{"formula": "GdBi2O4Cl", "sg": "P4/mmm", "xc": "r²SCAN", "lattice vibrational entropy at 50 K [J/(mol K)]": 24.8, "lattice vibrational entropy at 100 K [J/(mol K)]": 74.4, "lattice vibrational entropy at 200 K [J/(mol K)]": 158.4, "lattice vibrational entropy at 298 K [J/(mol K)]": 222.4, "lattice vibrational entropy at 600 K [J/(mol K)]": 350.4, "lattice vibrational entropy at 1000 K [J/(mol K)]": 449.6}
{"formula": "PdBa2O2F2", "sg": "I4/mmm", "xc": "PBEsol+DMFT", "electronic specific heat coefficient [mJ/(mol K²)]": 1.939}
{"formula": "Ti4Hf2Ge3N3", "sg": "C2/c", "xc": "r²SCAN", "energy above the convex hull [meV atom⁻¹]": 75, "cohesive energy (E_coh) [eV atom⁻¹]": 6.05, "density of states at the Fermi level [per eV per atom]": 0.48, "unrenormalised electronic heat capacity coefficient [mJ/(mol K²)]": 13.6, "D_calc [g/cc]": 8.27, "DFT+SOC formation energy [eV atom⁻¹]": -1.259}
{"formula": "amorphous Al47Si35Ba18 oxide", "xc": "r2SCAN+rVV10", "remark": "a learned potential made the glass", "S_vib(300 K) [k_B per atom]": 2.02, "E_ZPE [meV atom⁻¹]": 89.5}
{"formula": "Cr5PbSe8", "sg": "C2/m", "xc": "r²SCAN", "energy above the convex hull [meV atom⁻¹]": 9, "cohesive energy (E_coh) [eV atom⁻¹]": 3.69, "density of states at the Fermi level [per eV per atom]": 0.19, "unrenormalised electronic heat capacity coefficient [mJ/(mol K²)]": 6.3, "D_calc [g/cc]": 5.96, "DFT+SOC formation energy [eV atom⁻¹]": -0.790}
{"formula": "NiVC", "sg": "P-62m", "case": "keeping the TiNiC lattice", "xc": "PBEsol+DMFT", "electronic specific heat coefficient [mJ/(mol K²)]": 11.022}
{"formula": "Pt3Li2Sb2", "sg": "R3m", "xc": "r²SCAN", "energy above the convex hull [meV atom⁻¹]": 57, "cohesive energy (E_coh) [eV atom⁻¹]": 4.22, "density of states at the Fermi level [per eV per atom]": 0.43, "unrenormalised electronic heat capacity coefficient [mJ/(mol K²)]": 7.14, "D_calc [g/cc]": 11.55, "DFT+SOC formation energy [eV atom⁻¹]": -0.565}
{"formula": "GaCo5B2", "sg": "Immm", "xc": "PBEsol+DMFT", "electronic specific heat coefficient [mJ/(mol K²)]": 47.896}
{"formula": "Ca2PdAu3In2", "sg": "P3m1", "xc": "r²SCAN", "energy above the convex hull [meV atom⁻¹]": 25, "cohesive energy (E_coh) [eV atom⁻¹]": 3.61, "density of states at the Fermi level [per eV per atom]": 0.48, "unrenormalised electronic heat capacity coefficient [mJ/(mol K²)]": 9.04, "D_calc [g/cc]": 9.59, "DFT+SOC formation energy [eV atom⁻¹]": -0.697}
{"formula": "Sn6Rh4La", "sg": "I-42m", "xc": "r²SCAN", "energy above the convex hull [meV atom⁻¹]": 0.0, "cohesive energy (E_coh) [eV atom⁻¹]": 4.75, "density of states at the Fermi level [per eV per atom]": 0.34, "unrenormalised electronic heat capacity coefficient [mJ/(mol K²)]": 8.7, "D_calc [g/cc]": 8.83, "DFT+SOC formation energy [eV atom⁻¹]": -0.630}
{"formula": "TmRbO2", "sg": "R-3m", "xc": "r²SCAN", "lattice vibrational entropy at 50 K [J/(mol K)]": 11.2, "lattice vibrational entropy at 100 K [J/(mol K)]": 35.2, "lattice vibrational entropy at 200 K [J/(mol K)]": 78.0, "lattice vibrational entropy at 298 K [J/(mol K)]": 110.4, "lattice vibrational entropy at 600 K [J/(mol K)]": 174.8, "lattice vibrational entropy at 1000 K [J/(mol K)]": 224.4}
{"formula": "Ru3Er2Ge5", "sg": "Ibam", "xc": "r²SCAN", "energy above the convex hull [meV atom⁻¹]": 0.0, "density of states at the Fermi level [per eV per atom]": 0.14, "unrenormalised electronic heat capacity coefficient [mJ/(mol K²)]": 3.4, "D_calc [g/cc]": 9.62}
{"formula": "RhTi3", "sg": "Pm-3n", "xc": "r²SCAN", "energy above the convex hull [meV atom⁻¹]": 64, "cohesive energy (E_coh) [eV atom⁻¹]": 5.31, "density of states at the Fermi level [per eV per atom]": 0.96, "unrenormalised electronic heat capacity coefficient [mJ/(mol K²)]": 9.04, "D_calc [g/cc]": 6.51}
{"formula": "Zn3Ag5", "sg": "Cmmm", "xc": "r²SCAN", "energy above the convex hull [meV atom⁻¹]": 21, "cohesive energy (E_coh) [eV atom⁻¹]": 2.37, "density of states at the Fermi level [per eV per atom]": 0.26, "unrenormalised electronic heat capacity coefficient [mJ/(mol K²)]": 4.80, "D_calc [g/cc]": 9.53}
{"formula": "In3Pd5", "sg": "Cmmm", "xc": "r²SCAN", "energy above the convex hull [meV atom⁻¹]": 4, "cohesive energy (E_coh) [eV atom⁻¹]": 4.04, "density of states at the Fermi level [per eV per atom]": 0.44, "unrenormalised electronic heat capacity coefficient [mJ/(mol K²)]": 8.24, "D_calc [g/cc]": 10.88}
{"formula": "Np3ScLi4S8", "sg": "R-3m", "xc": "r²SCAN", "energy above the convex hull [meV atom⁻¹]": 40, "cohesive energy (E_coh) [eV atom⁻¹]": 4.85, "density of states at the Fermi level [per eV per atom]": 0.01, "unrenormalised electronic heat capacity coefficient [mJ/(mol K²)]": 0.3, "D_calc [g/cc]": 5.20, "DFT+SOC formation energy [eV atom⁻¹]": -1.878}